PdSbO4 in Cmmm by DFT-r2SCAN => unit cell volume 139.1 Å³, number of formula units Z 2, volume per atom 11.59 Å³